[r²SCAN] CuZnScS3 (space group R3m): unit cell volume (hexagonal axes, Z = 3) = 335.0 Å³
[r²SCAN] Ba2TcO4 (space group I4/mmm): unit cell volume = 217.3 Å³, number of atoms in the cell = 14, volume per atom = 15.52 Å³
[r2SCAN+SOC] Ta5Nb3N8 (space group Amm2): cell volume V = 339.6 Å³, number of formula units Z = 2
[HSE06] WC-type ZrS: conventional cell volume (Z = 1) = 35.13 Å³
[r2SCAN+rVV10] GeSe2 (space group Fdd2): unit cell volume = 2100 Å³, number of formula units Z = 24
[r²SCAN] AuSbTe (space group C2/c): volume of the conventional unit cell = 681.4 Å³, number of atoms in the cell = 24, volume per atom = 28.39 Å³
[r²SCAN] Mo2Ru5Cu (space group Amm2): unit cell volume (16 atoms) = 220.0 Å³, volume per atom = 13.75 Å³
[MACE-MPA-0 (machine-learned potential)] Ru2CoNiSi8 (space group C2/m): cell volume V (24 atoms) = 337.6 Å³
[PBEsol] VFe5Al2 (space group R-3m) (remark: doubtful): volume of the unit cell (hexagonal axes, 24 atoms) = 266.0 Å³
[HSE06] ScAsTe (space group Pnma): cell volume V = 265.7 Å³, number of formula units Z = 4
[HSE06] Cs2RuBr5Cl (space group I4mm): unit cell volume = 649.2 Å³, number of atoms in the cell = 18
[rigid-ion Morse (force field)] GeSn2SiO8 (space group P2/m): unit cell volume (12 atoms) = 124.3 Å³
[r²SCAN] Ba5Zn6 (space group Cmmm): unit cell volume (22 atoms) = 730.6 Å³
[r²SCAN] Al5NAs2Bi2 (space group R3m): unit cell volume (hexagonal axes, Z = 3) = 707.2 Å³, volume per atom = 23.57 Å³
[r2SCAN+rVV10] Hg2CdTe3 (space group Imm2): unit-cell volume (Z = 2) = 416.3 Å³
[r²SCAN] Sr3Si6N2O12 (space group P-3): unit-cell volume (23 atoms) = 294.8 Å³, volume per atom = 12.82 Å³
[r2SCAN+D3(BJ)] RuCu2O5 (space group I4mm): volume of the conventional unit cell = 256.1 Å³, number of atoms in the cell = 16
[HSE06] ZrSnO3 (space group P21/c): unit cell volume (Z = 4) = 319.2 Å³, volume per atom = 15.96 Å³
[PET-OMat-S (machine-learned potential)] Fe2NiAlC (space group P4/mmm): volume of the conventional unit cell = 52.76 Å³, number of atoms in the cell = 5
[r2SCAN+rVV10] PdIn2SiSe6 (space group P-1): unit cell volume (80 atoms) = 2090 Å³, volume per atom = 26.12 Å³
[LDA] ScGaN2 (space group P3m1): unit-cell volume = 49.66 Å³, number of formula units Z = 1
[SevenNet-0+D3(BJ) (machine-learned potential)] GaNbO4 (space group C2/m): cell volume = 307.5 Å³, number of formula units Z = 4, volume per atom = 12.81 Å³
[PET-OMat-S (machine-learned potential)] YScAlN3 (space group Cm): conventional cell volume = 283.9 Å³, number of formula units Z = 4
[SOGGA] Ta9Sn2Pb (space group C2/m): volume of the conventional unit cell = 437.6 Å³, number of formula units Z = 2
[PET-OMat-S (machine-learned potential)] Bi2RuFeO6 (space group R3): unit cell volume (hexagonal axes, 30 atoms) = 396.8 Å³
[MACE-MPA-0 (machine-learned potential)] La3BiIn4O12 (space group Pm): volume of the unit cell (Z = 1) = 287.4 Å³
[r2SCAN+rVV10] PbCl2-type CaF2: conventional cell volume = 145.0 Å³, number of atoms in the cell = 12, volume per atom = 12.08 Å³
[EAM (force field)] Ti5W3 (space group Im-3m): unit cell volume = 269.5 Å³, number of atoms in the cell = 16, volume per atom = 16.84 Å³
[AM05] Mn2AlGe (space group I4mm): unit cell volume = 105.1 Å³, number of formula units Z = 2, volume per atom = 13.14 Å³
[r²SCAN] Sc3CuGa3Ge2 (space group P-62m): volume of the unit cell = 154.7 Å³, number of formula units Z = 1
[PBEsol+D3(BJ)] K2SiN2 (space group I4/mmm): cell volume (10 atoms) = 200.4 Å³
[r²SCAN] Ta3GaB4 (space group P-6m2): volume of the unit cell = 88.88 Å³, number of formula units Z = 1, volume per atom = 11.11 Å³